Simulation summary

Q: What does r2SCAN meta-GGA give for neutral V_Al in AlGa4La5 (space group P4/mmm) (40-atom simulation cell)?
A: The mean outward shift of the defect site's first shell of neighbours is -0.071 Å and the largest shift of a host atom is 0.113 Å.

Q: What does r2SCAN meta-GGA give for a neutral N vacancy (site 4 of 5) in InGa4N5 (space group Cm) (30-atom cell)?
A: The mean outward shift of the defect site's first shell of neighbours is -0.065 Å and the largest shift of a host atom is 0.204 Å.

Task: estimate the r2SCAN meta-GGA result for neutral V_Pt in PtBa3O4 (space group I4/mmm) (32-atom simulation cell).
Answer: mean outward shift of the defect site's first shell of neighbours 0.144 Å and largest shift of a host atom 2.258 Å

Q: What does r2SCAN meta-GGA give for neutral Al_Hf in Al3GaHf2 (space group R-3m) (24-atom simulation cell)?
A: The mean outward shift of the defect site's first shell of neighbours is 0.007 Å and the largest shift of a host atom is 0.071 Å.

Q: What does r2SCAN meta-GGA give for neutral V_Al (site 1 of 6) in Al3PAsSb (space group P1) (48-atom simulation cell)?
A: The mean outward shift of the defect site's first shell of neighbours is -0.010 Å and the largest shift of a host atom is 0.169 Å.

Q: What does r2SCAN meta-GGA give for neutral Ca_Sr in IrLaCa2Sr (space group P4/mmm) (30-atom simulation cell)?
A: The mean outward shift of the defect site's first shell of neighbours is -0.043 Å and the largest shift of a host atom is 0.050 Å.

Task: estimate the r2SCAN meta-GGA result for a neutral Ir vacancy in Cs2IrF6 (space group Fm-3m) (36-atom cell).
Answer: mean outward shift of the defect site's first shell of neighbours 0.525 Å and largest shift of a host atom 0.525 Å